Task: estimate the r2SCAN+U result for monoclinic CrK2F5 (space group C2/c, #15).
Answer: energy above hull (E_hull) 23 meV atom⁻¹ and crystallographic density Dx 3.06 g cm⁻³

Task: estimate the r2SCAN result for tetragonal Au2AgLa3 (space group P4/mmm, #123).
Answer: bulk modulus B 65 GPa

Task: estimate the MACE-MPA-0 (machine-learned potential) result for tetragonal AlTiMg2 (space group P4/mmm, #123).
Answer: lowest zone-center optical phonon frequency (negative if imaginary) 186.3 cm-1

Task: estimate the PBEsol result for hexagonal SnCoO2 (space group P63/mmc, #194).
Answer: lowest zone-center optical phonon frequency (negative if imaginary) 31.82 cm-1

Task: estimate the r2SCAN+rVV10 shifted to the HSE06 gap result for monoclinic MgPbI4 (space group C2/m, #12).
Answer: direct absorption onset at α = 1 μm⁻¹ 3.59 eV, calculated absorption threshold measured from the band-gap energy 0.35 eV, direct absorption onset at α = 10 μm⁻¹ 3.87 eV, linear absorption coefficient (direct transitions, 589 nm) 0.00 per μm and ideal solar conversion efficiency of a 0.5 micron thick PV cell without phonon-assisted absorption 0.9 %

Task: estimate the r2SCAN result for a (110) slab of AlCuPtMn (approximately 11 Å thick).
Answer: WF 4.61 eV

Task: estimate the PET-OMat-S (machine-learned potential) result for Ba2AgCuAl6 (space group R-3m) (remark: without LO-TO splitting).
Answer: highest-frequency Γ mode without LO–TO splitting 412 cm-1

Task: estimate the r2SCAN result for amorphous B17Ni61Pt22 (remark: a learned potential made the glass; this method failed its lab check).
Answer: κ_total(100 K) 3.14 W/(m K), κ_total(150 K) 4.59 W/(m K), κ_total(200 K) 6.03 W/(m K), κ_total(250 K) 7.47 W/(m K), κ_total(400 K) 11.9 W/(m K) and κ_total(500 K) 14.9 W/(m K)

Task: estimate the r2SCAN+rVV10 result for monoclinic BiAs2InSe2Te4 (space group Pm, #6) (-1.5% (001) biaxial strain).
Answer: unit-cell parameter a 7.230 Å, unit-cell parameter b 4.032 Å, c lattice constant 20.03 Å, crystallographic density Dx 6.567 g cm⁻³, ⟨dNN⟩ 2.769 Å and shortest Bi–X distance (X in the first shell) 2.836 Å

Task: estimate the r2SCAN+U result for orthorhombic VKOF3 (space group Pnma, #62) (at T = 300 K).
Answer: κL along a 0.92 W/(m K), LTC along the b-axis 2.1 W/(m K) and κph ∥ c 0.80 W/(m K)

Task: estimate the r2SCAN+rVV10 result for amorphous Si0.7Zr0.21B0.09OxNy (N/(N+O) = 0.16) (remark: a learned potential made the glass).
Answer: optical dielectric constant 2.94 and ε_static 6.98

Task: estimate the DD-RSH-CAM result for Zr substituting for Y (ZrY) in tetragonal AgYTe2 (space group P-421m, #113).
Answer: (+/0) donor level above the valence band 0.75 eV, (+/0) donor level below the conduction band 0.76 eV, (0/−) acceptor level above the valence band 1.48 eV and (0/−) acceptor level below the conduction band 0.04 eV

Task: estimate the r2SCAN result for tetragonal Os2PuSi2 (space group I4/mmm, #139).
Answer: total magnetic moment per atom 1.10 Bohr magnetons per atom

Q: What does HSE06 give for rhombohedral WMnLi2O6 (space group R3, #146)?
A: The calculated minimum direct band gap is 2.81 eV and the calculated band gap in the presence of spin-orbit coupling is 2.69 eV.

Q: What does r2SCAN give for cubic ZnBa2TeO6 (space group Fm-3m, #225) (at T = 600 K)?
A: The median mean free path of heat-carrying phonons is 6.6 nm, the median velocity of the phonons responsible for heat conduction is 3.1 km s⁻¹ and the median relaxation time τ of the heat carriers is 2.3 ps.

Q: What does r2SCAN give for a neutral O vacancy (VO) in trigonal Al3Ca3SbSi2O14 (space group P321, #150) (6g site at (0.09, 0.23, 0.76), under O-rich conditions)?
A: The formation energy of the unrelaxed defect is 5.76 eV and the ΔM_tot is 0.0 Bohr magnetons.

Q: What does mBEEF give for Gd substituting for Ag (GdAg) in chalcopyrite silver aluminum ditelluride (1 in every 10 substituted) (remark: doubtful: it includes the strain energy of another functional's geometry)?
A: The substitution energy is 0.51 eV.

Q: What does r2SCAN+rVV10 with HSE06 band edges give for a K-on-La antisite defect (KLa) in rhombohedral potassium lanthanum sulfide (KLaS2) (space group R-3m, #166)?
A: The ZPL energy for electron capture by the -1 charge state is 2.35 eV, the Franck-Condon shift dFC for capture of an electron by a center of charge -1 is 0.62 eV, the average phonon energy for electron capture in charge state -1 is 23 meV, the HR factor S, lower limit (e⁻ capture, charge state -1) is 27.0, the classical barrier for nonradiative electron capture in the -1 charge state is 1.22 eV and the emission maximum assuming radiative electron capture by a center of charge -1 is 1.73 eV.

Task: estimate the PET-OMat-S (machine-learned potential) result for rhombohedral ordered Cd0.75Zn0.25Se (space group R3m, #160).
Answer: mean atomic volume 28.3 Å^3/atom

Task: estimate the r2SCAN shifted to the HSE06 gap result for cubic ZnFrF3 (space group Pm-3m, #221).
Answer: direct absorption onset at α = 10 μm⁻¹ 7.69 eV, linear absorption coefficient (direct transitions, 589 nm) 0.00 per μm and ideal solar conversion efficiency of a 0.5 micron thick PV cell without phonon-assisted absorption 0.0 %

Q: What does r2SCAN give for orthorhombic Pt6Co5Fe (space group Immm, #71)?
A: The total magnetic moment per atom is 1.31 Bohr magnetons per atom.

Task: estimate the r2SCAN result for tetragonal NiCaAsN (space group P4/nmm, #129).
Answer: density of states at the Fermi energy 0.29 per eV per atom

Q: What does r2SCAN give for orthorhombic Al3Ca7N2 (space group Cmmm, #65)?
A: The ρλ along the worst axis is 37.9 ×10⁻¹⁶ Ω m².

Task: estimate the HSE06 with spin-orbit coupling where it matters, averaged at 300 K result for orthorhombic AlPrBa2Se5 (space group Cmc21, #36) (carriers: both) (remark: without spin-orbit coupling).
Answer: direction-averaged hole mass from HSE06 0.73 m0